{"compound": "vanadium(IV) oxide(B)", "method": "AM05", "net magnetic moment [μB/formula unit]": 1.00}
{"compound": "hexagonal Re2AuPdN4", "space_group": "P-6m2", "method": "DFT (r2SCAN)", "total magnetic moment [μB/formula unit]": 0.00}
{"compound": "NaCl-type terbium monoarsenide", "method": "r2SCAN+rVV10", "remark": "4f moments left out", "magnetic moment per formula unit [μB]": 0.00}
{"compound": "LuPd7", "space_group": "Fm-3m", "method": "DFT (r2SCAN)", "net magnetic moment [μB per formula unit]": 0.00}